DFT results

SnB2O3F2 [P31m] | r2SCAN+rVV10 | unit cell volume (8 atoms) 81.78 Å³
ZrTi$_{3}$Au$_{4}$ [P4mm] | GGA-PBEsol | unit cell volume 137.5 Å³ | number of formula units Z 1
BaInAlF$_{6}$ [P312] | GGA-PBEsol | unit cell volume 166.9 Å³ | number of formula units Z 1
Sr$_{3}$Cu$_{2}$Sc$_{2}$O$_{5}$S$_{2}$ [I4/mmm] | r²SCAN | cell volume (Z = 2) 429.2 Å³
LiAuO2 [I4122] | r²SCAN | unit cell volume 187.8 Å³ | number of atoms in the cell 16 | volume per atom 11.74 Å³
Ir2Ni2GeSi [P4mm] | GGA-PBEsol | unit cell volume 75.59 Å³ | number of atoms in the cell 6
LiGeIrO$_{4}$ [P4$_{1}$22] | HSE | conventional cell volume 296.5 Å³ | number of formula units Z 4
MgGa$_{2}$HfO$_{6}$ [R3] | GGA-PBEsol | conventional cell volume (hexagonal axes) 315.3 Å³ | number of formula units Z 3
scheelite-type SrWO$_{4}$ | PBE+D3 | unit-cell volume (24 atoms) 354.7 Å³
Ti$_{2}$NbWAl$_{2}$ [I4mm] | GGA-PBEsol | unit-cell volume 383.4 Å³ | number of atoms in the cell 24
HfSnO$_{4}$ [Cmmm] | PET-OMat-S (machine-learned potential) | unit cell volume 152.2 Å³ | number of formula units Z 2
HfCd [P4/nmm] | DFT-LDA | conventional cell volume (Z = 2) 78.91 Å³ | volume per atom 19.73 Å³
ordered Hf$_{1.5}$Zr$_{0.5}$Pd [P4mm] | PET-OMat-S (machine-learned potential) | unit cell volume 118.3 Å³ | number of atoms in the cell 6
Mg$_{2}$NF [P-3m1] | r²SCAN | volume of the unit cell 46.45 Å³ | number of atoms in the cell 4
zircon-type YAsO$_{4}$ | GGA-PBE | volume of the conventional unit cell 323.8 Å³ | number of formula units Z 4
LaTiSb$_{2}$ [P4/nmm] | r²SCAN | volume of the unit cell (Z = 2) 213.6 Å³
Al$_{2}$Ga$_{2}$N$_{3}$As [P3m1] | r²SCAN | cell volume 107.5 Å³ | number of atoms in the cell 8
NaY$_{2}$Ru [Fm-3m] | r2SCAN+rVV10 | cell volume V (16 atoms) 357.6 Å³
hexagonal diamond Si [P63/mmc] | r²SCAN | unit cell volume 80.47 Å³ | number of atoms in the cell 4 | volume per atom 20.12 Å³
Sr$_{24}$Sb$_{7}$(BO$_{3}$)$_{8}$P [P-3m1] | r²SCAN | cell volume 1337 Å³ | number of formula units Z 1
Zr$_{3}$TeO$_{8}$ [Pca2$_{1}$] | r²SCAN | unit cell volume 604.8 Å³ | number of formula units Z 4 | volume per atom 12.60 Å³
BeCdSSe [P3m1] | r²SCAN | volume of the unit cell (4 atoms) 84.09 Å³
KFeSiO$_{4}$ [P2$_{1}$] | r2SCAN+U+rVV10 | unit cell volume 403.5 Å³ | number of atoms in the cell 28 | volume per atom 14.41 Å³
Ca$_{4}$YScS$_{6}$ [C2/m] | MACE-MPA-0 (machine-learned potential) | unit cell volume 524.3 Å³ | number of formula units Z 2